## Pt1 S4 Se2 Ta2 (C2/m)
r2SCAN+D3(BJ) results
unit cell volume (Z = 2): 363.8 Å³
volume per atom: 20.21 Å³

## In1 Pd9 Y2 (P4/mmm)
DFT (r2SCAN) results
conventional cell volume (Z = 1): 201.5 Å³

## Br5 Na4 Tl1 (Immm)
r2SCAN+rVV10 results
unit cell volume: 562.2 Å³
number of atoms in the cell: 20
volume per atom: 28.11 Å³

## Be1 Mg1 Se2 (Cm)
hybrid DFT (HSE06) results
volume of the conventional unit cell: 340.9 Å³
number of atoms in the cell: 16

## ordered HfGe₀.₅Si₀.₅O₄ (P1̄)
DFT (r2SCAN) results
unit cell volume: 240.7 Å³
number of atoms in the cell: 24

## Ge1 Si1 Sn1 (P3m1)
GFN1-xTB (tight binding) results
conventional cell volume (Z = 4): 313.5 Å³

## L10 AgPd
DFT-LDA results
cell volume (2 atoms): 30.13 Å³

## Hf6MnZn5 (Immm)
DFT (r2SCAN) results
volume of the unit cell (Z = 2): 415.5 Å³

## Ag3 Bi2 Se6 Sn1 (C2/m)
DFT (r2SCAN) results
unit cell volume: 582.2 Å³
number of formula units Z: 2

## B3 beryllium telluride
PET-OMAD-S (machine-learned potential) results
cell volume (Z = 4): 177.1 Å³

## Al2 La3 Sn3 (Cmcm)
DFT (r2SCAN) results
volume of the unit cell (Z = 4): 884.2 Å³
volume per atom: 27.63 Å³

## Ag1 Au3 In3 Sb2 (C222)
DFT (PBEsol) results
cell volume: 845.1 Å³
number of atoms in the cell: 36

## Ca2 Ge1 Ir2 (C2/c)
DFT (r2SCAN) results
unit cell volume (Z = 4): 415.0 Å³

## elemental selenium (Se) (Pm3̄m)
LAK results
unit-cell volume (1 atom): 23.21 Å³
volume per atom: 23.21 Å³

## Ag1 As1 S1 (Pnma)
WC results
volume of the conventional unit cell (12 atoms): 278.8 Å³

## Ir2 Ni1 Pt1 (Pmm2)
DFT (r2SCAN) results
unit cell volume: 54.68 Å³
number of formula units Z: 1
volume per atom: 13.67 Å³

## Cr2 Mn1 (P3̄m1)
DFT (r2SCAN) results
unit cell volume: 33.13 Å³
number of atoms in the cell: 3

## Br1 K1 O6 Pd1 (P312)
r2SCAN+D3(BJ)-ATM results
conventional cell volume (9 atoms): 128.9 Å³

## Mo2 S1 Se3 (P3m1)
GFN1-xTB (tight binding) results
remark: doubtful: it relaxed to a cell whose proportions differ from the given one's by over 8%
conventional cell volume: 117.7 Å³
number of formula units Z: 1

## Am1 Cr1 O6 Sr2 (P2₁/c)
r2SCAN+U results
cell volume: 265.0 Å³
number of formula units Z: 2

## Sb (P4/mmm)
DFT (PBEsol) results
cell volume (1 atom): 28.74 Å³
volume per atom: 28.74 Å³

## Ca1 Cu6 Ge2 (R3̄m)
DFT (r2SCAN) results
unit-cell volume (hexagonal axes, Z = 3): 420.7 Å³
volume per atom: 15.58 Å³

## B3 Fe2 Mn1 (Cmcm)
DFT (r2SCAN) results
cell volume V (Z = 4): 197.0 Å³
volume per atom: 8.210 Å³

## Co3 Fe2 Ga1 (C2/m)
PET-OMat-S (machine-learned potential) results
cell volume V: 140.1 Å³
number of atoms in the cell: 12
volume per atom: 11.67 Å³